Computed values

Crystal	Symmetry	Case	experimental value	Theory	Remark	Magnetic moment [μB/atom]
CuTeF6	P-1, triclinic	-	-	r²SCAN	-	0.00
BaCuF6	R-3m	-	-	MS-PBEl	-	0.12
AgZn2InS4 (silver zinc indium sulfide)	P-3m1, trigonal	-	-	r2SCANh	-	0.00
intermetallic ZrMnRh2	P4/mmm, tetragonal	-	-	WC	-	0.00
Cu2CrGaO4 (copper chromium gallium oxide)	C2/m, monoclinic	-	-	GGA-PBEsol	-	0.00
Sc6Hf2Zr	P-6m2	-	-	r²SCAN	-	0.30
CuPS2	C2/c, monoclinic	-	-	r2SCAN+rVV10	-	0.00
intermetallic Ni5Au	P4/mmm, tetragonal	-	-	r2SCAN+rVV10	-	0.60
Cd4In8Sn4AsP15	Cm	-	-	r2SCAN+rVV10	-	0.00
2H-AgCoO2	-	-	-	r²SCAN	-	0.00
KNiIrBr6 (potassium nickel iridium bromide)	P312, trigonal	-	-	r2SCAN+U+rVV10	-	0.22
CrMoN2	P63/mmc	-	-	r²SCAN	-	0.00
CdCl2-type NiI2	R-3m	-	-	DFT-LDA	in its own antiferromagnetic order	0.00
Ni3Li	Pmm2	-	-	DFT-LDA	-	0.28
TmZnGa	P63mc	-	-	r²SCAN	4f moments left out	0.00
FeGaV3Se8 (iron gallium vanadium selenide)	R3m, rhombohedral	-	-	r²SCAN	-	0.00
Tl2SnSe5 (thallium tin selenide)	I4/mcm, tetragonal	-	-	r2SCAN+rVV10	-	0.00
intermetallic Ni3Ga	I4/mmm, tetragonal	-	Ni3Ga (Pm-3m): saturation moment per atom = 0.122 μB (doped with 1 at.% Fe; printed per Fe atom, magnetization)	r²SCAN	-	0.20
AgCr2BiCl8 (silver chromium bismuth chloride)	I422, tetragonal	-	-	PBEsol+U	not the ground state	0.67
intermetallic Ni2Cu	I4/mmm, tetragonal	-	-	r²SCAN	-	0.00
SrMnIn3	Pm-3m	+2% uniaxial strain along [001], other dimensions held	-	HSE	-	0.00
Y2(CN2)NCl	Cmmm, orthorhombic	-	-	r²SCAN	-	0.00
MgMoBr6 (magnesium molybdenum bromide)	R-3, rhombohedral	-	-	GGA-PBEsol	-	0.25
CaCu5-type LaNi5	-	-	-	r²SCAN	-	0.30